{"formula": "BaMgO₂", "sg": "#62", "xc": "MACE-MPA-0 (machine-learned potential)", "cell volume [Å³]": 260.8, "number of atoms in the cell": 16}
{"formula": "MgHf₂C", "sg": "#194", "xc": "PET-MAD-S 1.6 (machine-learned potential)", "cell volume (Z = 2) [Å³]": 144.0, "volume per atom [Å³]": 18.00}
{"formula": "Co₂HfSi₂", "sg": "#139", "xc": "LDA", "cell volume (10 atoms) [Å³]": 126.5}
{"formula": "L12 Fe3Pd", "sg": "Pm-3m", "xc": "GGA-PBE", "cell volume (4 atoms) [Å³]": 52.35}
{"formula": "HfTiMo₂O₁₀", "sg": "#2", "xc": "SevenNet-l3i5 (machine-learned potential)", "cell volume (14 atoms) [Å³]": 232.0}
{"formula": "ZrZn2Ga", "sg": "Fm-3m", "xc": "GGA-PBEsol", "cell volume (16 atoms) [Å³]": 260.3}
{"formula": "PbIn", "sg": "#166", "xc": "GGA-PBEsol", "cell volume (hexagonal axes) [Å³]": 166.7, "number of atoms in the cell": 6}
{"formula": "AgGa3As2Se2", "sg": "P-4m2", "xc": "r2SCAN+rVV10", "cell volume [Å³]": 188.3, "number of formula units Z": 1}
{"formula": "FrTlMnF₅", "sg": "#47", "xc": "r²SCAN", "cell volume (8 atoms) [Å³]": 165.7}
{"formula": "Na₄KH₅", "sg": "#166", "xc": "SCAN+rVV10", "cell volume (hexagonal axes) [Å³]": 447.6, "number of formula units Z": 3}
{"formula": "TiSi₂N₄", "sg": "#62", "xc": "r²SCAN", "cell volume [Å³]": 280.6, "number of atoms in the cell": 28}
{"formula": "CSi₇", "sg": "#156", "xc": "GFN1-xTB (tight binding)", "cell volume (Z = 1) [Å³]": 154.3, "volume per atom [Å³]": 19.28}
{"formula": "Sn₃NbN", "sg": "#221", "xc": "WC", "cell volume [Å³]": 94.80, "number of atoms in the cell": 5}
{"formula": "Li₄BaN₂", "sg": "#141", "xc": "vdW-DF2", "cell volume (28 atoms) [Å³]": 432.9}
{"formula": "LiPdP", "sg": "#164", "xc": "r²SCAN", "cell volume (Z = 2) [Å³]": 83.04}
{"formula": "ScCo₂Al", "sg": "#225", "xc": "GGA-PBEsol", "cell volume [Å³]": 204.5, "number of formula units Z": 4}
{"formula": "BaInAgSSe₂", "sg": "#63", "xc": "GGA-PBEsol", "cell volume [Å³]": 582.0, "number of atoms in the cell": 24, "volume per atom [Å³]": 24.25}
{"formula": "α-boron suboxide", "xc": "r²SCAN", "cell volume (hexagonal axes) [Å³]": 307.4, "number of formula units Z": 6, "volume per atom [Å³]": 7.320}
{"formula": "Na₂SbAsSe₄", "sg": "#1", "xc": "r2SCAN+rVV10", "cell volume [Å³]": 212.3, "number of atoms in the cell": 8, "volume per atom [Å³]": 26.54}
{"formula": "La₅Ge₃", "sg": "#193", "xc": "AM05", "cell volume (16 atoms) [Å³]": 467.2}
{"formula": "GeSb2S2Te2", "sg": "R3m", "xc": "rev-vdW-DF2", "cell volume (hexagonal axes) [Å³]": 566.4, "number of atoms in the cell": 21}
{"formula": "PbVO₃", "sg": "#99", "xc": "r2SCAN+U", "cell volume [Å³]": 68.50, "number of formula units Z": 1}
{"formula": "2H delafossite cuprous aluminate", "xc": "PET-OMAD-S (machine-learned potential)", "cell volume [Å³]": 79.37, "number of formula units Z": 2}
{"formula": "GaB₂NAs₂", "sg": "#156", "xc": "GGA-PBEsol", "cell volume [Å³]": 78.33, "number of formula units Z": 1}
{"formula": "B2 ScRh", "sg": "#221", "xc": "r²SCAN", "cell volume (2 atoms) [Å³]": 33.26}
{"formula": "GaBSb₂", "sg": "#115", "xc": "LDA", "cell volume (4 atoms) [Å³]": 88.53}
{"formula": "Pb2Ti2O5", "sg": "P4/mmm", "xc": "vdW-DF3-opt2", "cell volume (9 atoms) [Å³]": 124.6}
{"formula": "TlInI₂", "sg": "#225", "xc": "HSE06+D3", "cell volume (Z = 4) [Å³]": 562.4, "volume per atom [Å³]": 35.15}
{"formula": "KVNiAs₂", "sg": "#129", "xc": "r²SCAN", "cell volume [Å³]": 213.7, "number of formula units Z": 2}
{"formula": "BaMg₂PtAu", "sg": "#107", "xc": "GGA-PBEsol", "cell volume (10 atoms) [Å³]": 232.7, "volume per atom [Å³]": 23.27}
{"formula": "trilayer nickelate La438", "xc": "GGA-PBEsol", "cell volume [Å³]": 395.6, "number of formula units Z": 2}
{"formula": "Zr3Ga3Al", "sg": "Cmcm", "xc": "r²SCAN", "cell volume (28 atoms) [Å³]": 530.0}